Simulation summary

Within r2SCAN meta-GGA, InZnGd (space group P6$_{3}$mc) is found to have a density of 8.10 g/cm³, an energy above competing phases of -62 meV/atom, a cohesive energy of 3.19 eV/atom and a states at Fermi level of 0.11 per eV per atom.
FeP3 (space group Pnma) was studied in r2SCAN meta-GGA, where its energy of formation equals -0.35 eV per atom.
Within r2SCAN meta-GGA, PtYAs (space group F$\bar{4}$3m) is found to have a density of 9.147 g/cm³, a mean distance to the nearest neighbour of 2.766 Å, a lattice constant a of 6.388 Å and a mean distance from the As site to its 4 nearest neighbours of 2.766 Å.
Within r²SCAN+D4, GeS$_{2}$Br$_{6}$F$_{6}$ (space group Pa$\bar{3}$) is found to have a density of 2.87 g/cm³ and an energy above competing phases of 29 meV/atom.
Within r2SCAN meta-GGA, FeGeSe$_{2}$ (space group Pmn2$_{1}$) is found to have a density of 4.94 g/cm³ and a cohesive energy of 3.67 eV/atom.
10^20.15 cm⁻³ Al-doped 4H-SiC from growth at 2200 °C and anion share 0.8 was studied in r²SCAN (remark: in holes, at the solubility limit), where its log10 of the doping limit per cm³ equals 20.62.
A sheet of Bi$_{4}$Sb$_{2}$Se$_{3}$Te$_{6}$ (space group Cm) (layer count 1) was studied in PET-OMAD-S+D3(BJ) (machine-learned potential), where its cleavage energy equals 0.70 J/m².
Within MS2, NaCs$_{3}$I$_{4}$ (space group Pm$\bar{3}$m) (remark: doubtful: it includes the strain energy of another functional's geometry) is found to have an energy of mixing from NaI and CsI in the Fm-3m structure of 78.77 meV/atom.